Experimentally, Se2Ti (hexagonal, P-3m1) has a density of 5.26 g/cm³.
Q: What does r²SCAN+rVV10 give for Se2Ti in R-3m?
A: The shear modulus μ is 17.4 GPa, the modulus of elasticity is 44.6 GPa, the Poisson's ratio ν is 0.29, the density is 5.01 g/cm^3, the bulk modulus −V(∂P/∂V) is 29.7 GPa and the universal elastic anisotropy (AU) is 8.5.